Simulation summary

With r2SCAN+rVV10, we obtain for CuRb2S4V (Fddd, No. 70) (at a temperature of 600 K) a cubic force at classical thermal amplitudes (% of harmonic) of 28, a percentage of the inverse lifetime of heat-carrying phonons due to four-phonon collisions of 23 and a percentage of lattice thermal conductivity from wave-like tunnelling of 26.
With r²SCAN, we obtain for yttrium metaphosphate (C2221, No. 20) (at a temperature of 300 K) a cubic force at classical thermal amplitudes (% of harmonic) of 13.
With r²SCAN, we obtain for FeSSe (Pmn21, No. 31) (at a temperature of 300 K) a cubic force at classical thermal amplitudes (% of harmonic) of 10, a percentage of the inverse lifetime of heat-carrying phonons due to four-phonon collisions of 4 and a percentage of lattice thermal conductivity from wave-like tunnelling of 0.00.
With r²SCAN, we obtain for BaMnS6Si2 (C2/c, No. 15) (at a temperature of 600 K) a cubic force at classical thermal amplitudes (% of harmonic) of 25, a percentage of the inverse lifetime of heat-carrying phonons due to four-phonon collisions of 18 and a percentage of lattice thermal conductivity from wave-like tunnelling of 35.
Calculations on α-copper(II) orthovanadate (at a temperature of 600 K) with r²SCAN yield a cubic force at classical thermal amplitudes (% of harmonic) of 24, a percentage of the inverse lifetime of heat-carrying phonons due to four-phonon collisions of 29 and a percentage of lattice thermal conductivity from wave-like tunnelling of 28.
Calculations on Ba4In2S5Se2 (P4/mbm, No. 127) (at a temperature of 600 K) with r2SCAN+rVV10 yield a cubic force at classical thermal amplitudes (% of harmonic) of 28, a percentage of the inverse lifetime of heat-carrying phonons due to four-phonon collisions of 14 and a percentage of lattice thermal conductivity from wave-like tunnelling of 23.
With r²SCAN, we obtain for thorium titanate (C2/c, No. 15) (at a temperature of 600 K) a cubic force at classical thermal amplitudes (% of harmonic) of 19, a percentage of the inverse lifetime of heat-carrying phonons due to four-phonon collisions of 13 and a percentage of lattice thermal conductivity from wave-like tunnelling of 35.
With r²SCAN, we obtain for Al3Ca3NbO14Si2 (P321, No. 150) (at a temperature of 300 K) a cubic force at classical thermal amplitudes (% of harmonic) of 14, a percentage of the inverse lifetime of heat-carrying phonons due to four-phonon collisions of 18 and a percentage of lattice thermal conductivity from wave-like tunnelling of 44.
With r2SCAN+U, we obtain for As2FeO8Sc (I-4m2, No. 119) (at a temperature of 600 K) a cubic force at classical thermal amplitudes (% of harmonic) of 21, a percentage of the inverse lifetime of heat-carrying phonons due to four-phonon collisions of 22 and a percentage of lattice thermal conductivity from wave-like tunnelling of 42.
Calculations on manganosite (manganese(II) oxide) (at a temperature of 300 K) with r2SCAN+U yield a cubic force at classical thermal amplitudes (% of harmonic) of 18, a percentage of the inverse lifetime of heat-carrying phonons due to four-phonon collisions of 18 and a percentage of lattice thermal conductivity from wave-like tunnelling of 2.
Calculations on NbP2S8 (Cmce, No. 64) (at a temperature of 300 K) with r2SCAN+rVV10 yield a cubic force at classical thermal amplitudes (% of harmonic) of 15, a percentage of the inverse lifetime of heat-carrying phonons due to four-phonon collisions of 16 and a percentage of lattice thermal conductivity from wave-like tunnelling of 12.
With r2SCAN+rVV10, we obtain for AcITl (R-3m, No. 166) (at a temperature of 600 K) a cubic force at classical thermal amplitudes (% of harmonic) of 30, a percentage of the inverse lifetime of heat-carrying phonons due to four-phonon collisions of 21 and a percentage of lattice thermal conductivity from wave-like tunnelling of 12.